Simulation summary

compound; symmetry; case; functional; remark; result; lab value
VO2; Pbcn, #60; spin-unpolarized; DFT-r2SCAN; -; "density 4.82 g/cm³; cohesive energy 5.98 eV/atom; states at Fermi level 0.879 per eV per atom"; VO2 (P21/c): density 4.65 g/cm³ (specific gravity), cohesive energy 5.96 eV per atom (heats of formation)
A15 V3Ir; Pm-3n, #223; -; CHGNet 0.3.0 (machine-learned potential); -; lowest optical phonon at the zone centre (negative if imaginary) 14.75 cm⁻¹; -
K3VO4; I-42m, #121; -; DFT-r2SCAN; -; "density 2.40 g/cm³; cohesive energy 4.62 eV/atom"; -
HgIBr; Cmc2_1, #36; -; r2SCAN+rVV10; -; volume 35.6 Å³/atom; -
FeNiH; P4/mmm, #123; -; DFT-r2SCAN; -; volume 8.2 Å³/atom; -
3R-ScCuO2; -; -; PET-OMAD-S (machine-learned potential); without LO-TO splitting; highest zone-center phonon frequency 687 cm-1; -
CsFe2Zn2As3; P4mm, #99; -; DFT-r2SCAN; -; volume 22.2 Å³/atom; -
TiP; P6_3/mmc, #194; -; DFT-r2SCAN; -; "density 4.13 g/cm³; cohesive energy 5.30 eV/atom; states at Fermi level 0.743 per eV per atom"; TiP (hexagonal, P63/mmc): density 4.27 g/cm³ (theoretical density)
TaNb3Ru4Sb4; P-43m, #215; -; DFT-PBEsol; -; volume 19.1 Å³/atom; -
CsBaSb; P6_3/mmc, #194; -; r2SCAN+rVV10; -; net magnetic moment 0.00 μB/atom; -
antifluorite Rb2S; Fm-3m; at 4 GPa; DFT-HSE06; -; calculated band gap 3.42 eV; -
Li2ICl; P-4m2; -; r2SCAN+rVV10; -; net magnetic moment 0.00 μB/atom; -
BaPtCl6; F-43m; -; DFT-r2SCAN; -; formation energy -1.53 eV/atom; BaPtCl6 (phase not stated): formation enthalpy -1180 kJ/mol (single crystal, 298 K)
TiNb3H8; Pm-3m; -; MS2; -; volume 7.6 Å³/atom; -
NaTaO2; R3m; -; DFT-r2SCAN; -; "density 8.96 g/cm³; energy above competing phases 45 meV/atom; cohesive energy 6.09 eV/atom"; -
MoGe2; Pnma, #62; -; DFT-r2SCAN; -; "density 8.50 g/cm³; energy above competing phases -75 meV/atom; cohesive energy 4.61 eV/atom; states at Fermi level 0.10 per eV per atom"; MoGe2 (β, MoSi2 type, I4/mmm): density 8.91 g/cm³ (calculated from X-ray cell)